Formula	Symmetry	Functional	S<sub>vib</sub>(50 K) [J/(mol K)]	S<sub>vib</sub>(100 K) [J/(mol K)]	S<sub>vib</sub>(200 K) [J/(mol K)]	S<sub>vib</sub>(298 K) [J/(mol K)]	S<sub>vib</sub>(600 K) [J/(mol K)]	S<sub>vib</sub>(1000 K) [J/(mol K)]
Rh1 Sc1 Te1	F-43m	r²SCAN	8.1	31.5	71.7	99.0	149.7	187.5
O7 Sn2 Tm2	Fd-3m	r²SCAN	19	63	154	231	397	530
Fe1 Ni1 Sb2 Ti2	R3m	r²SCAN	9.0	43.2	114.0	166.2	265.8	340.8
F3 O1 Ru1	P2<sub>1</sub>2<sub>1</sub>2<sub>1</sub>	r²SCAN	7.0	25.0	65.5	100.0	175.0	235.5
C<sub>8</sub>H<sub>4</sub>KNO<sub>2</sub>	P2<sub>1</sub>/c	r²SCAN+rVV10	26	67	136	195	347	501
6H-CaAlSi	-	r²SCAN	6.6	25.2	59.7	85.2	134.4	171.9
Ag3 F14 Hf2	P-1	r²SCAN	66	186	390	543	847	1083
Fe1 Ni2 O12 P3 Sr1	Imma	r²SCAN+U	15	66	194	306	564	787